{"compound": "SiO2", "space_group": "#8", "system": "B_Si", "method": "the study of a defect (r2SCAN, along one configuration coordinate)", "defect luminescence FWHM at room temperature [eV]": 1.02, "Huang-Rhys factor of the defect": 35.2}